Simulation summary

Co4Pd5PtNi2 (P1), P1 order with 35% unlike pairs by PET-OMat-S (machine-learned potential) => energy measured from that of the P1 ordering with an unlike-pair fraction of 40% 0.037 meV per atom